formula, space group, functional, result
TiNb4In, Cmmm, r2SCAN meta-GGA, volume of the conventional unit cell (12 atoms) 218.9 Å³; volume per atom 18.24 Å³
trigonal CaH6MgSr, P3m1, HSEsol, unit cell volume (Z = 1) 98.44 Å³